Simulation summary

Q: What does r2SCAN+rVV10 give for triclinic C10H17 in No. 2?
A: The bulk modulus B_0 is 30 GPa.

Q: What does DFT (r2SCAN) give for hexagonal Rh3CaSi2 in No. 191?
A: The heat of formation is -1.0 eV/atom.